According to r²SCAN, Gd2Ni12P7 in P-6 has an elastic stiffness C11 of 303 GPa, an elastic stiffness C12 of 141 GPa, an elastic stiffness C13 of 122 GPa, an elastic stiffness C33 of 274 GPa and an elastic stiffness C44 of 73.9 GPa. At the r²SCAN level, Ga2Si2O7 in C2/m, no. 12 (remark: elastically unstable) shows an elastic stiffness C44 of 95.3 GPa, an elastic stiffness C55 of 74.5 GPa, an elastic stiffness C66 of -12.0 GPa, an elastic stiffness C15 of 69.5 GPa, an elastic stiffness C25 of 7.2 GPa and an elastic stiffness C35 of 6.0 GPa. At the r²SCAN level, NiTi2Si2 in C2/m, no. 12 shows an elastic stiffness C11 of 235 GPa, an elastic stiffness C12 of 151 GPa, an elastic stiffness C13 of 126 GPa, an elastic stiffness C22 of 239 GPa, an elastic stiffness C23 of 123 GPa and an elastic stiffness C33 of 270 GPa. According to r²SCAN, Ni6BP2 in P-62m, no. 189 has an elastic stiffness C11 of 381 GPa, an elastic stiffness C12 of 183 GPa, an elastic stiffness C13 of 187 GPa, an elastic stiffness C33 of 265 GPa and an elastic stiffness C44 of 120 GPa. According to r²SCAN, La6RuIr2Au in R3 has an elastic stiffness C15 of -3.9 GPa. According to r²SCAN+rVV10, HgAg2SiTe2Se2 in Fmm2, no. 42 has an elastic stiffness C11 of 58.6 GPa, an elastic stiffness C12 of 32.4 GPa, an elastic stiffness C13 of 44.0 GPa, an elastic stiffness C22 of 87.8 GPa, an elastic stiffness C23 of 45.8 GPa and an elastic stiffness C33 of 60.6 GPa. At the r²SCAN+U level, Ni8La16O33 in I-4, no. 82 shows an elastic stiffness C11 of 234 GPa, an elastic stiffness C12 of 38.2 GPa, an elastic stiffness C13 of 104 GPa, an elastic stiffness C33 of 253 GPa, an elastic stiffness C44 of 75.8 GPa and an elastic stiffness C66 of 42.9 GPa. According to r²SCAN, InMnAu2 in Fm-3m, no. 225 has an elastic stiffness C11 of 115 GPa, an elastic stiffness C12 of 112 GPa and an elastic stiffness C44 of 45.8 GPa.